Simulation summary

crystal; symmetry; method; energy relative to bcc [meV per atom]
hcp K; P63/mmc; PET-MAD-S 1.6 (machine-learned potential); 0.49